{"compound": "NaGeAsO5", "space_group": "C2/c", "method": "r²SCAN", "energy above hull [meV/atom]": 58, "cohesive energy [eV/atom]": 4.41, "density [g/cm³]": 4.80}
{"compound": "BeNaRbI4", "space_group": "P2_1/m", "method": "r2SCAN+rVV10", "energy above hull [meV/atom]": 15, "cohesive energy [eV/atom]": 2.86, "density [g/cm³]": 4.03, "formation energy with spin-orbit coupling [eV/atom]": -1.176}
{"compound": "MnF5", "space_group": "P2_1", "method": "r2SCAN+rVV10", "energy above hull [meV/atom]": 11, "cohesive energy [eV/atom]": 3.50, "density [g/cm³]": 3.37}
{"compound": "Cu2NiTi3P6O24", "space_group": "P1", "method": "r2SCAN+U", "energy above hull [meV/atom]": 43, "density [g/cm³]": 3.46}
{"compound": "C6H15ClN2S", "space_group": "P-1", "method": "r2SCAN+rVV10", "energy above hull [meV/atom]": 117, "cohesive energy [eV/atom]": 4.04, "density [g/cm³]": 1.33}
{"compound": "xanthiosite (Ni3(AsO4)2)", "space_group": "P21/c", "method": "r2SCAN+U", "energy above hull [meV/atom]": 0.0, "density [g/cm³]": 5.35, "expt.": "density 5.37 g/cm³ (xanthiosite, measured specific gravity)"}
{"compound": "K2Li12Te7", "space_group": "P-3", "method": "r²SCAN", "energy above hull [meV/atom]": 23, "cohesive energy [eV/atom]": 2.93, "density [g/cm³]": 3.48, "formation energy with spin-orbit coupling [eV/atom]": -1.187}
{"compound": "HgLaCsI6", "space_group": "C2", "method": "r2SCAN+rVV10", "energy above hull [meV/atom]": 86, "cohesive energy [eV/atom]": 2.83, "density [g/cm³]": 4.55, "formation energy with spin-orbit coupling [eV/atom]": -1.213}
{"compound": "C2H10Br2N4OS2", "space_group": "P2/c", "method": "r2SCAN+rVV10", "energy above hull [meV/atom]": 95, "cohesive energy [eV/atom]": 3.75, "density [g/cm³]": 2.14}
{"compound": "FeYBa2O5", "space_group": "P2_1/c", "method": "r2SCAN+U", "energy above hull [meV/atom]": 0.0, "density [g/cm³]": 5.51}
{"compound": "MoNaKS4", "space_group": "P2_1/m", "method": "r2SCAN+rVV10", "energy above hull [meV/atom]": 30, "cohesive energy [eV/atom]": 3.93, "density [g/cm³]": 2.61}
{"compound": "AgBSe2", "space_group": "P-1", "method": "r2SCAN+rVV10", "energy above hull [meV/atom]": 117, "cohesive energy [eV/atom]": 3.77, "density [g/cm³]": 4.78}
{"compound": "K3TlF4", "space_group": "I4/mmm", "method": "r²SCAN", "energy above hull [meV/atom]": 15, "cohesive energy [eV/atom]": 3.67, "density [g/cm³]": 4.22, "formation energy with spin-orbit coupling [eV/atom]": -2.629}
{"compound": "AgTl2NaF6", "space_group": "R3", "method": "r²SCAN", "energy above hull [meV/atom]": 39, "cohesive energy [eV/atom]": 3.35, "density [g/cm³]": 6.40, "formation energy with spin-orbit coupling [eV/atom]": -1.981}
{"compound": "AuAgSe", "space_group": "Cc", "method": "r2SCAN+rVV10", "energy above hull [meV/atom]": 78, "cohesive energy [eV/atom]": 3.26, "density [g/cm³]": 8.59, "formation energy with spin-orbit coupling [eV/atom]": -0.019}
{"compound": "Cs2TaI2Br4", "space_group": "I4/mmm", "method": "r2SCAN+rVV10", "energy above hull [meV/atom]": 3, "cohesive energy [eV/atom]": 3.50, "density [g/cm³]": 5.09, "formation energy with spin-orbit coupling [eV/atom]": -1.414}